First-principles data

r²SCAN+U predicts that SrCr2O4 (Pmmn, orthorhombic) has a constant-volume heat capacity at 50 K of 14.0 J/(mol K), a constant-volume heat capacity at 100 K of 42.7 J/(mol K), a constant-volume heat capacity at 200 K of 99.4 J/(mol K), a constant-volume heat capacity at 298 K of 130.9 J/(mol K), a constant-volume heat capacity at 600 K of 161.7 J/(mol K) and a constant-volume heat capacity at 1000 K of 169.4 J/(mol K). r²SCAN gives Lu2WO6 (P2/c) a constant-volume heat capacity at 50 K of 30.6 J/(mol K), a constant-volume heat capacity at 100 K of 73.8 J/(mol K), a constant-volume heat capacity at 200 K of 135.9 J/(mol K), a constant-volume heat capacity at 298 K of 170.1 J/(mol K), a constant-volume heat capacity at 600 K of 207.0 J/(mol K) and a constant-volume heat capacity at 1000 K of 217.8 J/(mol K). r²SCAN predicts that SrZnPF (P4/nmm, tetragonal) has a constant-volume heat capacity at 50 K of 23.6 J/(mol K), a constant-volume heat capacity at 100 K of 56.0 J/(mol K), a constant-volume heat capacity at 200 K of 83.6 J/(mol K), a constant-volume heat capacity at 298 K of 92.0 J/(mol K), a constant-volume heat capacity at 600 K of 97.6 J/(mol K) and a constant-volume heat capacity at 1000 K of 99.2 J/(mol K). r²SCAN predicts that AlV3O9 (C2/c, monoclinic) has a constant-volume heat capacity at 50 K of 36 J/(mol K), a constant-volume heat capacity at 100 K of 94 J/(mol K), a constant-volume heat capacity at 200 K of 179 J/(mol K), a constant-volume heat capacity at 298 K of 228 J/(mol K), a constant-volume heat capacity at 600 K of 289 J/(mol K) and a constant-volume heat capacity at 1000 K of 309 J/(mol K). r²SCAN predicts that orthorhombic ZnGeN2 (Pna21) has a constant-volume heat capacity at 50 K of 8.8 J/(mol K), a constant-volume heat capacity at 100 K of 27.6 J/(mol K), a constant-volume heat capacity at 200 K of 53.6 J/(mol K), a constant-volume heat capacity at 298 K of 70.4 J/(mol K), a constant-volume heat capacity at 600 K of 90.0 J/(mol K) and a constant-volume heat capacity at 1000 K of 96.0 J/(mol K). r²SCAN predicts that LiMnSb (P4/nmm) has a constant-volume heat capacity at 50 K of 21.3 J/(mol K), a constant-volume heat capacity at 100 K of 45.0 J/(mol K), a constant-volume heat capacity at 200 K of 64.2 J/(mol K), a constant-volume heat capacity at 298 K of 69.6 J/(mol K), a constant-volume heat capacity at 600 K of 73.5 J/(mol K) and a constant-volume heat capacity at 1000 K of 74.4 J/(mol K). r²SCAN gives CsAg(NO3)2 (C2/m) a constant-volume heat capacity at 50 K of 77 J/(mol K), a constant-volume heat capacity at 100 K of 119 J/(mol K), a constant-volume heat capacity at 200 K of 147 J/(mol K), a constant-volume heat capacity at 298 K of 168 J/(mol K), a constant-volume heat capacity at 600 K of 211 J/(mol K) and a constant-volume heat capacity at 1000 K of 232 J/(mol K). r²SCAN+rVV10 gives CrSiSe3 (R-3) a constant-volume heat capacity at 50 K of 30.0 J/(mol K), a constant-volume heat capacity at 100 K of 68.5 J/(mol K), a constant-volume heat capacity at 200 K of 101.0 J/(mol K), a constant-volume heat capacity at 298 K of 112.0 J/(mol K), a constant-volume heat capacity at 600 K of 121.0 J/(mol K) and a constant-volume heat capacity at 1000 K of 123.5 J/(mol K). r²SCAN gives calcium metagermanate wollastonite (CaGeO3) a constant-volume heat capacity at 50 K of 14.5 J/(mol K), a constant-volume heat capacity at 100 K of 41.5 J/(mol K), a constant-volume heat capacity at 200 K of 76.0 J/(mol K), a constant-volume heat capacity at 298 K of 94.0 J/(mol K), a constant-volume heat capacity at 600 K of 114.0 J/(mol K) and a constant-volume heat capacity at 1000 K of 120.5 J/(mol K). r²SCAN gives Ag6ZrF12 (R-3, rhombohedral) a constant-volume heat capacity at 50 K of 173 J/(mol K), a constant-volume heat capacity at 100 K of 300 J/(mol K), a constant-volume heat capacity at 200 K of 401 J/(mol K), a constant-volume heat capacity at 298 K of 435 J/(mol K), a constant-volume heat capacity at 600 K of 464 J/(mol K) and a constant-volume heat capacity at 1000 K of 469 J/(mol K). r²SCAN predicts that Er4Rh7Sb6 (Im-3m, cubic) has a constant-volume heat capacity at 50 K of 167 J/(mol K), a constant-volume heat capacity at 100 K of 314 J/(mol K), a constant-volume heat capacity at 200 K of 391 J/(mol K), a constant-volume heat capacity at 298 K of 408 J/(mol K), a constant-volume heat capacity at 600 K of 420 J/(mol K) and a constant-volume heat capacity at 1000 K of 423 J/(mol K). r²SCAN gives NaLiBeF4 (Pnma) a constant-volume heat capacity at 50 K of 19.6 J/(mol K), a constant-volume heat capacity at 100 K of 59.5 J/(mol K), a constant-volume heat capacity at 200 K of 109.9 J/(mol K), a constant-volume heat capacity at 298 K of 134.4 J/(mol K), a constant-volume heat capacity at 600 K of 161.0 J/(mol K) and a constant-volume heat capacity at 1000 K of 169.4 J/(mol K).